DFT results

Ni2RuZnN (P4/mmm) by r2SCAN -> mean interband ε″ (800–2500 nm) 26
LaPt2Si3 (I4/mmm, tetragonal) by r2SCAN -> mean interband ε″ (800–2500 nm) 23
Au5Zn3 (P4/mmm) by r2SCAN -> mean interband ε″ (800–2500 nm) 34
HoRu2Si2 (I4/mmm, tetragonal) by r2SCAN -> mean interband ε″ (800–2500 nm) 23
Sc2Ir2Zn (C2/c, monoclinic) by r2SCAN -> mean interband ε″ (800–2500 nm) 32
TiCr2Mn3 (P4/mmm) by r2SCAN -> mean interband ε″ (800–2500 nm) 20
Nb3S4 (P-3m1, trigonal) by r²SCAN+rVV10 -> mean interband ε″ (800–2500 nm) 11
Ti4NiInN2 (P-6m2, hexagonal) by r2SCAN -> mean interband ε″ (800–2500 nm) 35
Rh4CuGa3 (Pmmm) by r2SCAN -> mean interband ε″ (800–2500 nm) 28
CaMgAgSn2 (I-4m2, tetragonal) by r2SCAN -> mean interband ε″ (800–2500 nm) 10
VFe2Ir (P4/mmm) by r2SCAN -> mean interband ε″ (800–2500 nm) 30
Mg15In (P-6m2, hexagonal) by r2SCAN -> mean interband ε″ (800–2500 nm) 81